DFT results

Crystal; Space group; Theory; Result
Ca3V2O7; I4/mmm; DFT-r2SCAN; "conventional cell volume 271.7 Å³; number of formula units Z 2"
NaTl2BiF6; P21/c; DFT-r2SCAN; "conventional cell volume 357.6 Å³; number of formula units Z 2"
HgTeCl; P-1; r²SCAN+D3(BJ); conventional cell volume (Z = 2) 187.8 Å³
Hf2TiZrO8; P-42m; DFT-PBEsol; "conventional cell volume 127.1 Å³; number of atoms in the cell 12"